{"compound": "Hf4CuN2", "space_group": "Cmcm, No. 63", "method": "DFT-r2SCAN", "unit cell volume (Z = 4) [Å³]": 409.6}
{"compound": "CuZnCrF6", "space_group": "P-31c, No. 163", "method": "PBE+U", "volume of the conventional unit cell (18 atoms) [Å³]": 219.4}